Formula  Symmetry  Method  Result
Os3C4O4Br8  P1, no. 1  r2SCAN+rVV10  cell volume 450.1 Å³; number of atoms in the cell 19
BaSn2Bi2  P-3m1, no. 164  PET-OMat-S (machine-learned potential)  cell volume 194.3 Å³; number of formula units Z 1; volume per atom 38.86 Å³
BaCd2P2  P-3m1, no. 164  PBE  cell volume 131.2 Å³; number of atoms in the cell 5
CdTi4N3  P6_3/mmc, no. 194  LDA  cell volume (Z = 2) 179.8 Å³; volume per atom 11.24 Å³
CsScSe2  P6_3/mmc, no. 194  r2SCAN+rVV10  cell volume 229.3 Å³; number of atoms in the cell 8
Cs3RbSn4Sb4  Cm  r2SCAN  cell volume 990.5 Å³; number of formula units Z 2; volume per atom 41.27 Å³
ScRh2Si  Pnma, no. 62  PBE  cell volume (16 atoms) 247.8 Å³
ZrNiAuAl  P-6m2, no. 187  r2SCAN  cell volume 131.4 Å³; number of atoms in the cell 8